1. Hf₂KO₆Sc [Amm2]: DFT (PBEsol) volume of the conventional unit cell (Z = 2) 270.9 Å³
2. copper(II) aluminate [Fd3̄m]: RPBE unit cell volume 558.9 Å³, number of formula units Z 8, volume per atom 9.980 Å³
3. Co₂MoW [P4/mmm]: MS2 conventional cell volume 50.66 Å³, number of formula units Z 1
4. AlCa₂F₈ [C2/m]: DFT-LDA unit-cell volume (Z = 2) 266.0 Å³, volume per atom 12.09 Å³